When Sb (0001) on a CaF$_2$ (111) (fluorite structure) substrate is calculated with r²SCAN+rVV10 (remark: this method failed a lab check: a work of adhesion's change between two substrates), the interface separation energy is 0.20 J m-2, the W$_{ad}$ (capped at 2γ_metal) is 0.20 J m-2 and the angle of contact is 109 deg.

When P21/m HfS3(001) on Cmc21 Bi2SiO5(100) is calculated with r²SCAN+rVV10, the work of separation per unit area is 0.277 J m-2, the shortest nearest-neighbour distance across the interface is 2.98 Å and the interfacial dipole energy is -0.204 eV.

We ran r²SCAN+rVV10 on RuAs$_2$ (010) with an InSe (0001) (P6$_3$/mmc) overlayer and found that its work of separation per unit area is 0.27 J m-2, its shortest nearest-neighbour distance across the interface is 3.27 Å and its interfacial dipole energy is -0.05 eV.

We ran r²SCAN+rVV10 on P4/nmm WO3(001) on P21/c La2Si2O7(011) and found that its work of separation per unit area is 0.44 J m-2, its shortest nearest-neighbour distance across the interface is 2.50 Å and its interfacial dipole energy is 2.06 eV.

When Ia-3 Gd2O3(110) on P21/c Sr2B2O5(001) is calculated with r²SCAN+rVV10, the work of separation per unit area is 1.99 J m-2, the shortest nearest-neighbour distance across the interface is 2.25 Å and the interfacial dipole energy is -0.15 eV.

When Ama2 Sr2SnS4(010) on Cmc21 BaMgF4(010) is calculated with r²SCAN+rVV10, the work of separation per unit area is 0.61 J m-2, the shortest nearest-neighbour distance across the interface is 2.55 Å and the interfacial dipole energy is 0.07 eV.

We ran r²SCAN+rVV10 on W$_2$B (001) with a ZrAl$_3$ (001) overlayer and found that its work of separation per unit area is 4.90 J m-2, its shortest nearest-neighbour distance across the interface is 2.61 Å and its contact potential difference (CPD) is -0.95 eV.

When Ir$_3$Si (101) with an Ir$_2$P (100) overlayer is calculated with r²SCAN+rVV10, the work of separation per unit area is 4.89 J m-2, the shortest nearest-neighbour distance across the interface is 2.45 Å and the contact potential difference (CPD) is 0.12 eV.

We ran r²SCAN+rVV10 on Fm-3m Pt(100) on P63/mmc NiSb(10-10), fit 4 and found that its work of separation per unit area is 2.95 J m-2, its shortest nearest-neighbour distance across the interface is 2.44 Å and its contact potential difference (CPD) is 1.03 eV.

When Fm-3m NbC(100) on P42/nmc Nb4O5(100) is calculated with r²SCAN+rVV10, the work of separation per unit area is 3.44 J m-2, the shortest nearest-neighbour distance across the interface is 2.09 Å and the contact potential difference (CPD) is -0.435 eV.

When LaInO$_3$ (110) with a HfH$_2$ (101) overlayer is calculated with r²SCAN+rVV10 (remark: this method failed a lab check: work of separation), the work of separation per unit area is 2.12 J m-2.

When P63/mcm Zr5Si3(10-10) on F-43m BN(110) is calculated with r²SCAN+rVV10 (remark: this method failed a lab check: work of separation), the work of separation per unit area is 2.63 J m-2.

When Fd-3m TiW(110) [bcc (110)] on C2/m SrBi2O4(100) is calculated with r²SCAN+rVV10 (remark: this method failed a lab check: work of separation), the work of separation per unit area is 2.20 J m-2.

When Fm-3m Cu(111) on P4/mcc TaTe4(100) is calculated with r²SCAN+rVV10, the work of separation per unit area is 1.21 J m-2, the shortest nearest-neighbour distance across the interface is 2.51 Å and the contact potential difference (CPD) is 0.11 eV.

When Ag$_2$GeS$_3$ (010) with an AgScSe$_2$ (10-10) overlayer is calculated with r²SCAN+rVV10, the work of separation per unit area is 0.75 J m-2, the shortest nearest-neighbour distance across the interface is 2.45 Å and the interfacial dipole energy is 0.01 eV.

When P63/mmc Ti(10-10) on P-3m1 HfS2(0001) is calculated with r²SCAN+rVV10 (remark: this method failed a lab check: work of separation), the work of separation per unit area is 2.39 J m-2.

When CuPd (110) on a LaAlO$_3$ (10−14) (rhombohedral perovskite structure) substrate is calculated with r²SCAN+rVV10 (remark: this method failed a lab check: a work of adhesion's change between two substrates), the interface separation energy is 1.43 J m-2, the W$_{ad}$ (capped at 2γ_metal) is 1.43 J m-2 and the angle of contact is 106 deg.

When Ge$_2$ON$_2$ (110) with a SiO$_2$ (001) (P4$_3$2$_1$2) overlayer is calculated with r²SCAN+rVV10, the work of separation per unit area is 2.68 J m-2, the shortest nearest-neighbour distance across the interface is 1.75 Å and the interfacial dipole energy is 0.818 eV.

We ran r²SCAN+rVV10 on Si (100) with a RbErS$_2$ (10-11) overlayer, lattice match 2 and found that its work of separation per unit area is 1.07 J m-2, its shortest nearest-neighbour distance across the interface is 2.19 Å and its interfacial dipole energy is -2.47 eV.

When PdTe$_2$ (0001) with an Y$_4$C$_5$ (110) overlayer is calculated with r²SCAN+rVV10, the work of separation per unit area is 1.42 J m-2, the shortest nearest-neighbour distance across the interface is 2.91 Å and the contact potential difference (CPD) is -1.19 eV.

When HgCdTe$_2$ (100) [zincblende (110)] with a CoSn (0001) overlayer is calculated with r²SCAN+rVV10 (remark: this method failed a lab check: work of separation), the work of separation per unit area is 1.72 J m-2.

When Pnma LaCrO3(100) on Pnma NdScO3(100) is calculated with r²SCAN+rVV10, the work of separation per unit area is 3.31 J m-2, the shortest nearest-neighbour distance across the interface is 1.99 Å and the interfacial dipole energy is 0.139 eV.

We ran r²SCAN+rVV10 on CuTe (001) with a NbSb$_2$ (20-1) overlayer and found that its work of separation per unit area is 0.326 J m-2, its shortest nearest-neighbour distance across the interface is 3.34 Å and its contact potential difference (CPD) is 0.233 eV.

When Li$_3$P (10-11) with a Rb$_2$HgO$_2$ (001) overlayer, lattice match 3 is calculated with r²SCAN+rVV10, the work of separation per unit area is 0.718 J m-2, the shortest nearest-neighbour distance across the interface is 1.78 Å and the interfacial dipole energy is -2.24 eV.